Simulation summary

Q: What does PBEsol give for Ni2CuIn [I4/mmm]?
A: The resistivity ρ at 300 K is 4.4 μΩ-cm.

Task: estimate the r2SCAN+rVV10 result for C20H18FeO [P2_1].
Answer: distance to the convex hull 252 meV/atom, atomization energy per atom 5.07 eV atom⁻¹ and theoretical density 1.53 g/cc

Q: What does r2SCAN+U give for Ba2Mn(BO3)2 [C2/m]?
A: The stiffness matrix element C46 is 11.2 GPa.

Q: What does r²SCAN give for the (10-10) surface plane of Ba2Mg12Sn7 [P-3] (top layer Mg, then Sn and Ba, from the bulk band edges)?
A: The surface electron affinity is 2.94 eV.

Q: What does r²SCAN give for lutetium incorporated on the platinum sublattice in platinum ditelluride [P-3m1] (1/9 substitution)?
A: The electronic DOS in a window of about ±0.4 eV centered on the Fermi energy is 0.363 states/eV per atom.

Task: estimate the HSE06 result for Cs3SmU2S6 [C2/m] (remark: 4f levels left out).
Answer: computed minimum direct energy gap 0.55 eV

Q: What does MACE-MPA-0 (machine-learned potential) give for ScPbIO6 [P312] (cell parameters taken from GaPbIO6)?
A: The elastic constant C44 is 41.35 GPa, the Poisson's ratio (Voigt–Reuss–Hill average) is 0.341, the longitudinal acoustic velocity (polycrystalline average) is 5.202 km/s, the speed of sound (shear waves, polycrystal) is 2.557 km/s and the elastic-constant Debye temperature TD is 349.9 K.

Q: What does rVV10 give for C2H8Cl2N4Se2Zn [P-1]?
A: The volume is 14.1 Å^3/atom.

Task: estimate the r²SCAN result for CaV2TeO8 [C2/m].
Answer: volume 14.8 Å^3/atom

Q: What does r2SCAN + SOC give for InP5 [Pmc2_1] (remark: The undoped crystal's own electrons and holes change the coefficient by 10 μV/K or more up to 10¹⁸ per cm³ at 600 K and up to 10¹⁹ at 900 K, and the second set's often at heavier doping and lower temperature too. Those values hang on the gap, and on giving electrons and holes the same relaxation time. r2SCAN usually makes a gap too narrow. HSE06 gives these bands a gap of 0.90 eV)?
A: The undoped conductivity σ along lattice vector c divided by scattering time τ at 300 K is 7.5e-06 ×10¹⁸ per Ω m s, the undoped conductivity σ along lattice vector c divided by scattering time τ at 600 K is 0.014 ×10¹⁸ per Ω m s and the undoped conductivity σ along lattice vector c divided by scattering time τ at 900 K is 0.24 ×10¹⁸ per Ω m s.

Task: estimate the r²SCAN result for nickel incorporated on the iron sublattice in Fe2B3 [P6_3/mmc] (x_Ni = 25%).
Answer: lattice parameter a 2.791 Å, lattice parameter c 11.67 Å, avg. dopant–NN distance (7 neighbors) 2.061 Å and ΔV/V (per-atom volumes) 1.766 %

Q: What does r2SCAN+rVV10 give for Cs2GeP2 [Ibam]?
A: The minimum Ge–P interatomic distance is 2.36 Å and the minimum Cs–P interatomic distance is 3.54 Å.

Task: estimate the r2SCAN+rVV10 result for beta-calcium formate.
Answer: distance to the convex hull 147 meV/atom, atomization energy per atom 5.34 eV atom⁻¹ and theoretical density 2.10 g/cc

Q: What does r2SCAN+rVV10 give for a hexagonal InN(10-10)/cubic Si(110) stack?
A: The ideal work of adhesion is 2.47 J m-2, the closest approach of atoms across the junction is 1.78 Å and the interfacial dipole is -0.75 eV.

Task: estimate the r²SCAN result for BaAg2BS4 [I-42m].
Answer: Im ε_inter at ħω = 0.5 eV 17, Im ε_inter at ħω = 0.75 eV 15, Im ε_inter at ħω = 1 eV 5.1, Im ε_inter at ħω = 1.25 eV 2.6, Im ε_inter at ħω = 1.5 eV 2.5 and Im ε_inter at ħω = 2 eV 1.3

Task: estimate the r²SCAN result for K5IrO6 [C2/m].
Answer: 3p-projected electron count per K site in the occupied bands 5.9, VBM-referenced center of mass of the occupied K 3p partial DOS -13.02 eV, 5d-projected electron count per Ir site in the occupied bands 5.9, VBM-referenced center of mass of the occupied Ir 5d partial DOS -5.49 eV, 2p-projected electron count per O site in the occupied bands 5.0 and VBM-referenced center of mass of the occupied O 2p partial DOS -2.27 eV

As measured, TaB (Cmcm) has a work function of 2.9 eV.
Q: What does r²SCAN give for the (130) surface plane of tantalum monoboride [Cmcm]?
A: The electron work function is 4.67 eV.

Q: What does MS0 give for cubic BaCl2 [Fm-3m]?
A: The computed E_gap is 6.27 eV.

Q: What does r²SCAN give for Ti2MnAu [P4/mmm]?
A: The ρλ along the worst axis is 31.9 ×10⁻¹⁶ Ω m².

Task: estimate the r2SCAN+rVV10 result for BaYAgS3 [C2/m].
Answer: effective electron mass in the b direction 0.34 m₀, electron effective mass along the c axis 0.39 m₀ and electron effective mass m* parallel to the reciprocal axis a* 1.0 m₀

Task: estimate the r²SCAN result for MgRh4Ga3 [R-3m].
Answer: N(EF) 0.19 per eV per atom

Q: What does r2SCAN with HSE06 band edges give for interstitial Br in K3B6O10Br [R3m] (in the growth that favours it most)?
A: The E_f(q = +1, EF = E_VBM) is 1.06 eV, the E_f(q = 0, EF = E_VBM) is 3.08 eV and the E_f(q = -1, EF = E_VBM) is 6.05 eV.

Task: estimate the r2SCAN + SOC result for Y2SnSe4 [C2/m] (remark: The undoped crystal's own electrons and holes change the coefficient by 10 μV/K or more up to 10¹⁸ per cm³ at 900 K, and the second set's often at heavier doping and lower temperature too. Those values hang on the gap, and on giving electrons and holes the same relaxation time. r2SCAN usually makes a gap too narrow. HSE06 gives these bands a gap of 1.20 eV).
Answer: electrical conductivity per relaxation time σ/τ of the undoped material at 600 K 0.00099 ×10¹⁸ per Ω m s and electrical conductivity per relaxation time σ/τ of the undoped material at 900 K 0.035 ×10¹⁸ per Ω m s

Q: What does r²SCAN give for Engel's salt (KMgH9C2O10) (remark: has imaginary modes; without LO-TO splitting)?
A: The highest phonon wavenumber at q = 0 (without LO–TO splitting) is 3544 cm⁻¹.

Task: estimate the r²SCAN result for U3Ni4Si4 [Immm].
Answer: U 6d contribution to N(EF) in states per eV per U atom 0.47, U 5f contribution to N(EF) in states per eV per U atom 2.06, Ni 3d contribution to N(EF) in states per eV per Ni atom 0.45 and Si 3p contribution to N(EF) in states per eV per Si atom 0.26

Q: What does r2SCAN + SOC give for electrons in Ba2CaB6O12 [R-3]?
A: The largest ratio of power factor to scattering time at 300 K is 3.2 ×10¹⁰ W/(m K² s), the largest ratio of power factor to scattering time at 600 K is 8.7 ×10¹⁰ W/(m K² s) and the largest ratio of power factor to scattering time at 900 K is 15 ×10¹⁰ W/(m K² s).

Q: What does r²SCAN give for MgZr2Sn [I4/mmm]?
A: The modulus of the zirconium nuclear quadrupole coupling e²Qq/h is 19.7 MHz, the highest zero-field quadrupole resonance frequency of the Zr nuclei is 5.91 MHz, the electric field gradient Vzz at Sn is -6.53 ×10²¹ V/m² and the EFG asymmetry (Sn) is 0.00.

Q: What does r²SCAN give for Hf7Ni3 [P6_3mc]?
A: The compression modulus is 123 GPa.

Task: estimate the HSE06 result for InAl3P3Sb [Pmm2] (ε_biax = -1.5% in the (001) plane).
Answer: volume 23.4 Å^3/atom

Q: What does r²SCAN give for BaThAs2 [P6_3/mmc]?
A: The magnetic moment is 0.00 μB per atom.

Q: What does r²SCAN give for V3Fe [Pm-3n] (ε_biax = -2.25% in the (001) plane) (remark: without LO-TO splitting)?
A: The highest phonon wavenumber at q = 0 (without LO–TO splitting) is 385 cm⁻¹.

Task: estimate the r2SCAN+rVV10 result for CsMgScSe3 [P2_1/m].
Answer: distance to the convex hull 40 meV/atom, atomization energy per atom 4.20 eV atom⁻¹ and theoretical density 4.06 g/cc